Computed values

[Boltzmann equation in the hybrid HSE06] Cu2MgO3 (space group Pmmn) (remark: without scattering by spins): κph anisotropy ratio (max/min, 300 K, HSE06-BTE) = 1.75, κL along the lowest-κ direction at 300 K (HSE06, BTE) = 12.60 W/(m K), HSE06 lattice thermal conductivity κ_lat at 300 K, averaged over x, y and z = 17.06 W/(m K)